compound, space group, case, functional, result, experiment
VTiSi4, F222, -, PBEsol, longitudinal sound velocity v_l (polycrystalline) 8.807 km s⁻¹; transverse sound velocity v_t of the polycrystalline aggregate 5.460 km s⁻¹; Debye characteristic temperature from elastic data 760.6 K, -
rhombohedral CaSb2Te4, R-3m, -, rev-vdW-DF2, average volume per atom 33 A^3/atom, -
monoclinic calcium metaborate (CaB2O4), C2, -, mBJ, computed mBJ band gap indirectness (E_dir − E_g) 0.08 eV, -
trigonal Th2CCl2, P-3m1, -, r2SCAN+rVV10, volumetric mass density 7.51 g/cc; decomposition energy ΔE_d (compound minus competing phases) -82 meV/atom; E_coh 6.32 eV/atom; density of states at the Fermi level 0.24 per eV per atom, -
r-BN, R3m, "sheet, 1 layer", vdW-DF-C09, cleavage energy E_cl 0.6 J m⁻², -
monoclinic GaIn2BN4, Cm, -, PBE, shortest center-to-vertex distance in the N coordination polyhedron 1.504 angstrom; largest N–ligand distance in the first coordination shell 2.134 angstrom, -
trigonal GaAl2P3, P3m1, -, PET-OMAD-S (machine-learned potential), average volume per atom 20 A^3/atom, -
orthorhombic lithium molybdate (Li2MoO4), Pmn21, -, r2SCAN+rVV10, magnetic moment per atom 0.0 Bohr magnetons per atom, -
orthorhombic bismuth triiodide (BiI3), Pnma, -, r2SCAN+D4, computed band gap 2.1 eV, BiI3 (R-3): band gap = 1.7 eV
trigonal ordered Hg0.4Cd0.6, P-3m1, -, r2SCAN+rVV10, volumetric mass density 11.08 g/cc; E_coh 1.07 eV/atom; density of states at the Fermi level 0.30 per eV per atom, -
monoclinic Mn2Hg15O3, C2/m, -, r2SCAN, computed band gap 0.0 eV, -
Ga4TeSeS2, P3m1, -, vdW-DF-cx, computed largest spacing between adjacent energy levels near the Fermi level 0.346 eV; computed HOMO-LUMO gap 0.346 eV, -
GaAl2N3, I4/mmm, -1.5% biaxial strain in the (100) plane, LDA, electron effective mass 0.48 m_e, -
bismuth telluride (Bi2Te3), -, "sheet, bilayer, one layer rotated by 180°, Te directly above Te", PET-OMat-S+D3(BJ) (machine-learned potential), interlayer binding energy of the bilayer 0.195 J m⁻², -
orthorhombic BaLaGe, Pnma, -, r2SCAN, average volume per atom 34 A^3/atom, -
orthorhombic CaMg2Pt, Cmcm, -, r2SCAN, volumetric mass density 5.20 g/cc; decomposition energy ΔE_d (compound minus competing phases) -9 meV/atom; E_coh 3.47 eV/atom; density of states at the Fermi level 0.55 per eV per atom, -
cubic CaLuPd2, Fm-3m, -, r2SCAN, flat-surface solar absorptance 31 %; Q_LSP (−ε′/ε″) at 633 nm 1.73; reflectance at 633 nm 75 %; visible light transmittance of a film 10 nm thick 54 %; polarised reflectance contrast ΔR at 633 nm 0 points; ⟨ε_2^inter⟩ (λ = 800–2500 nm) 20.8, -
K2SnI6, I4/m, -, r2SCAN+rVV10, static relative permittivity 9, -
cubic tetraarsenic hexoxide (As4O6), I-43m, -, HSE06+D3, ΔE_f -1.1 eV/atom, As2O3 (phase not stated): formation enthalpy = -154.1 kcal/mol (298 K)
orthorhombic LiAuO2, Immm, -, r2SCAN+rVV10, magnetic moment per atom 0.0 Bohr magnetons per atom, -
tetragonal YGaN2, P-4m2, "-3% biaxial strain parallel to (001), zero out-of-plane strain", PBEsol, "hole effective mass (harmonic mean over directions) 1.240 m_e; elastic strain energy 26.82 meV/atom; average in-plane normal stress (+ tensile, − compressive) -10.10 GPa", -
calcium carbide-I, -, -, rSCAN, computed band gap 1.7 eV, -
trigonal AlBNP, P3m1, under uniaxial strain of -1% in the [11-20] direction, PBEsol on HSE06 bands + spin-orbit coupling, "direction-averaged μ_e at 300 K 359.0 cm² V⁻¹ s⁻¹; longitudinal electron mobility (parallel to stress, 300 K) 294.8 cm² V⁻¹ s⁻¹; average electron mobility perpendicular to the stress at 300 K 391.1 cm² V⁻¹ s⁻¹; hole mobility at 300 K averaged over x, y and z 252.5 cm² V⁻¹ s⁻¹; hole mobility parallel to the applied stress at 300 K 493.2 cm² V⁻¹ s⁻¹; mean transverse hole mobility μ_h (⊥ loading axis, T = 300 K) 132.2 cm² V⁻¹ s⁻¹", -
hexagonal tantalum carbide (TaC), P63mc, "neutral missing C atom (VC) (site 2 of 2), 32-atom host supercell", PBEsol, mean outward relaxation of the nearest neighbours around the defect -0.209 angstrom; maximum host-atom displacement 0.227 angstrom, -